Calculated properties

| Crystal | Symmetry | Case | Functional | Remark | Result | measured |
|---|---|---|---|---|---|---|
| Ag2GeO3 | P212121 | - | DFT-r2SCAN | - | volume per atom 14 Å³/atom | - |
| FeB | Cmcm | -1.2% (001) biaxial strain | r²SCAN+SOC | - | computed energy band gap 0.0 eV | unstrained FeB (Pnma): band gap = 0 eV (a metal, no gap) |
| HgBeS2 | Pna21 | - | DFT-r2SCAN | - | electronic dielectric constant 6.55; lattice contribution to the static dielectric constant 6.42; refr. index 2.56; birefringence magnitude 0.132; reflectance in the transparent region below the gap 0.192; electronic polarisability 11.9 Å³ per formula unit | - |
| amorphous C:H (81 at.% C and 19 at.% H, density 2.819 g/cm³) | - | - | r²SCAN+rVV10 | a learned potential made the glass; the glass is under strong stress | pressure 17.8 GPa | - |
| Nb6MnPd | Pm-3 | - | DFT-r2SCAN | - | computed energy band gap 0.0 eV | - |
| Sc4MgAgGa2 | R-3m | - | DFT-r2SCAN | - | ħω_p (intraband, unscreened) 2.52 eV; lowest plasmon excitation energy 13.14 eV; LSPR quality factor −ε′/ε″ (λ = 633 nm) 0.03; opaque-surface solar absorptance α_sol 47 %; VLT (10 nm film) 26 %; hyperbolic bandwidth 0.00 eV | - |
| CoP4O11 | P21/c | - | r²SCAN+U shifted to the HSE06 gap | - | direct-transition absorption onset at α = 1 × 10⁴ cm⁻¹ 6.08 eV; computed offset of the absorption onset above the band gap 0.95 eV; direct-transition absorption onset at α = 10 × 10⁴ cm⁻¹ 8.34 eV; direct-transition absorption coefficient α(589 nm) 0.00 per μm; photovoltaic efficiency limit of a 0.5 μm film from direct optical transitions 0.0 % | - |
| LaNi2Al5 | Immm | - | DFT-r2SCAN | - | root-mean-square displacement of lanthanum atoms along a at 298 K 0.071 angstrom; rms displacement of La along the b axis at 298 K 0.089 angstrom; u_rms of La along c at 298 K 0.080 angstrom; root-mean-square displacement of nickel atoms along a at 298 K 0.072 angstrom; rms displacement of Ni along the b axis at 298 K 0.070 angstrom; u_rms of Ni along c at 298 K 0.072 angstrom | - |
| film of CsCl-type TbMg(100) on matlockite-type BaHCl(001) | - | - | r²SCAN+rVV10 | this method failed a lab check: work of separation | ideal work of separation 0.57 J/m² | - |
| (2-12)-oriented Cs2TiSnW2O8(AsO4)2 surface | P1 | - | DFT-r2SCAN | - | surface energy per unit area 0.4 J/m² | - |
| cubic InP(100) with an orthorhombic KAuO2(010) overlayer | - | - | r²SCAN+rVV10 with HSE06 band edges | - | valence band offset ΔE_v (positive if lower in InP) -1.87 eV; conduction band offset ΔE_c (positive if lower in InP) -0.36 eV | - |
| Sc2MoO6 | P2/c | - | DFT-r2SCAN | - | computed E_g^dir 2.83 eV | - |
| Ba5HfN4F2 | Amm2 | - | DFT-r2SCAN | - | B_0 60 GPa | - |
| Cs2CuNbSe4 | Fddd | - | r²SCAN+rVV10 | - | Pugh's ductility index (B/G) 3.03; longitudinal speed of sound 2.49 km/s; sound velocity v_T (shear mode) 1.19 km/s; mean acoustic wave velocity 1.34 km/s; Debye temperature (Θ_D) 124 K; minimum lattice thermal conductivity 0.26 W m-1 K-1 | - |
| HfZr2Co2Pd2As4 | Pm | - | DFT-r2SCAN | - | zz component of the Hf electric-field-gradient tensor in its principal axis system 15.1 ×10²¹ V/m²; η_Q(Hf) 0.78; size of the Hf NMR quadrupolar coupling C_Q 1230 MHz; highest Hf NQR frequency 246 MHz | - |
| Li3Zn2SbO6 | C2/m | - | DFT-HSE06 | - | computed E_g^dir 4.78 eV; ρ 5.31 g/cm3; ΔE vs. competing phases 22 meV/atom | - |
| BaSrSn | Pnma | at 600 kelvin | DFT-r2SCAN | - | lattice thermal conductivity κ_L in the a direction 0.50 W m-1 K-1; LTC along the b-axis 0.57 W m-1 K-1; lattice part of the thermal conductivity along c 0.60 W m-1 K-1 | - |
| Na2TlUCl6 | R3 | - | r²SCAN+U | - | modulus of the U atomic spin moment with SO coupling 2.61 μ_B; total spin magnetic moment with spin-orbit coupling 2.90 μB per formula unit | - |
| CsN3S2O4 | P21/c | - | DFT-r2SCAN | - | B_0 12 GPa | - |
| Ca2IrPtO6 | P-3m1 | - | MACE-MPA-0 (machine-learned potential) | - | E_form -1.5 eV/atom | - |
| tetragonal Ga2AsP(100) [zincblende (110)] with a tetragonal InGaP2(112) [zincblende (110)] overlayer, coincidence cell 3 | - | - | r²SCAN+rVV10 with dielectric-dependent hybrid r²SCAN band edges | not checked against measurements | valence band offset ΔE_v (positive if lower in Ga2AsP) -0.17 eV; conduction band offset ΔE_c (positive if lower in Ga2AsP) -0.12 eV | - |
| TlSnVBr6 | P312 | - | r²SCAN+U+rVV10 | - | zz component of the Tl electric-field-gradient tensor in its principal axis system -3.13 ×10²¹ V/m²; η_Q(Tl) 0.00; zz component of the Sn electric-field-gradient tensor in its principal axis system 1.78 ×10²¹ V/m²; η_Q(Sn) 0.00; zz component of the V electric-field-gradient tensor in its principal axis system 0.058 ×10²¹ V/m²; η_Q(V) 0.00 | - |
| BaS2 | C2/c | at 300 kelvin | r²SCAN+rVV10 | - | lattice thermal conductivity along the a axis within a single 100 nm grain 2.0 W m-1 K-1; b-axis κ_ph within one 100 nm crystallite 2.5 W m-1 K-1; lattice contribution to the thermal conductivity along c within one grain of size 100 nm 2.3 W m-1 K-1 | - |
| Sc6RhZn5 | Cmmm | - | DFT-r2SCAN | - | Im ε_inter at ħω = 0.5 eV 60; Im ε_inter at ħω = 0.75 eV 22; Im ε_inter at ħω = 1 eV 21; Im ε_inter at ħω = 1.25 eV 18; Im ε_inter at ħω = 1.5 eV 17; Im ε_inter at ħω = 2 eV 14 | - |